Computed values

trigonal Hf6MnCo9Si2 [P-3m1, no. 164] (double counting: fixed, bands: pbesol, kelvin: 600) was studied in PBEsol+DMFT at 600 K with a fixed double counting, where its magnetic-ion character at the poorer band edge in DMFT, set to 0 if gapless or if a wide band determines the gap equals 0.00 %. rhombohedral K4HfTi3Te8 [R-3m, no. 166] (double counting: fixed, bands: pbesol, kelvin: 600) was studied in PBEsol+DMFT at 600 K with a fixed double counting, where its magnetic-ion character at the poorer band edge in DMFT, set to 0 if gapless or if a wide band determines the gap equals 0.00 %. Ti3ON [C2/m] (double counting: following, bands: pbesol, kelvin: 600) was studied in PBEsol+DMFT at 600 K, where its magnetic-ion character at the poorer band edge in DMFT, set to 0 if gapless or if a wide band determines the gap equals 0.00 %. Within PBEsol+DMFT at 600 K with a fixed double counting, tetragonal TaCo6Ni [P4/mmm, no. 123] (double counting: fixed, bands: pbesol, kelvin: 600) is found to have a magnetic-ion character at the poorer band edge in DMFT, set to 0 if gapless or if a wide band determines the gap of 0.00 %. trigonal Mn11Pb2As6 [P-3m1, no. 164] (double counting: fixed, kelvin: 600) was studied in r2SCAN+DMFT at 600 K with a fixed double counting, where its magnetic-ion character at the poorer band edge in DMFT, set to 0 if gapless or if a wide band determines the gap equals 0.00 %. Within PBEsol+DMFT at 600 K with a fixed double counting, tetragonal MnCuAl2 [P4/mmm, no. 123] is found to have a magnetic-ion character at the poorer band edge in DMFT, set to 0 if gapless or if a wide band determines the gap of 0.00 % and a DMFT average long-lived local moment per Mn atom of 2.51 μ_B. Within PBEsol+DMFT at 600 K with a fixed double counting, Ti4CrMnInAl [R3m] is found to have a magnetic-ion character at the poorer band edge in DMFT, set to 0 if gapless or if a wide band determines the gap of 0.00 %. Within PBEsol+DMFT at 600 K with J = 1 eV and a fixed double counting, tetragonal Fe7Ni3 [P4/mmm, no. 123] (j: 1.0, double counting: fixed, bands: pbesol, kelvin: 600) is found to have a magnetic-ion character at the poorer band edge in DMFT, set to 0 if gapless or if a wide band determines the gap of 0.00 %. Within PBEsol+DMFT at 600 K with U = 5.9 eV and a fixed double counting, hexagonal Ca6FeSb2 [P-62m, no. 189] (u: 5.9, double counting: fixed, bands: pbesol, kelvin: 600) is found to have a magnetic-ion character at the poorer band edge in DMFT, set to 0 if gapless or if a wide band determines the gap of 0.00 %. rhombohedral Ti4C3O [R-3m, no. 166] was studied in PBEsol+DMFT at 600 K with a fixed double counting, where its magnetic-ion character at the poorer band edge in DMFT, set to 0 if gapless or if a wide band determines the gap equals 0.00 %. Within PBEsol+DMFT at 600 K with a fixed double counting, tetragonal LaCoC [P42/mmc, no. 131] (double counting: fixed, bands: pbesol, kelvin: 600) is found to have a magnetic-ion character at the poorer band edge in DMFT, set to 0 if gapless or if a wide band determines the gap of 0.00 %. cubic Ti6PtAu [Pm-3, no. 200] (u: 4.6, double counting: fixed, bands: r2scan, kelvin: 600) was studied in r2SCAN+DMFT at 600 K with U = 4.6 eV and a fixed double counting, where its magnetic-ion character at the poorer band edge in DMFT, set to 0 if gapless or if a wide band determines the gap equals 0.00 %. Within PBEsol+DMFT at 600 K with a fixed double counting, A15 Nb3Ga (double counting: fixed, bands: pbesol, kelvin: 600) is found to have a magnetic-ion character at the poorer band edge in DMFT, set to 0 if gapless or if a wide band determines the gap of 0.00 %. orthorhombic Ti2CoPd5 [Cmcm, no. 63] (double counting: fixed, bands: pbesol, kelvin: 600) was studied in PBEsol+DMFT at 600 K with a fixed double counting, where its magnetic-ion character at the poorer band edge in DMFT, set to 0 if gapless or if a wide band determines the gap equals 0.00 %. Within r2SCAN+DMFT at 600 K with a fixed double counting, orthorhombic BaCo5P3 [Cmcm, no. 63] is found to have a magnetic-ion character at the poorer band edge in DMFT, set to 0 if gapless or if a wide band determines the gap of 0.00 %. monoclinic Cu2GaS3 [Cc, no. 9] was studied in r2SCAN+DMFT at 600 K with a fixed double counting, where its magnetic-ion character at the poorer band edge in DMFT, set to 0 if gapless or if a wide band determines the gap equals 0.00 %.